First-principles data

formula & space group & functional & STH binding energy [eV] & hole polaron level above the VBM [eV] \\
\hline
CuTaO3 & R-3c & DFT-r2SCAN & 0.25 & 0.64 \\
CuCdAsO4 & Cmcm & DFT-r2SCAN & 0.179 & 0.48 \\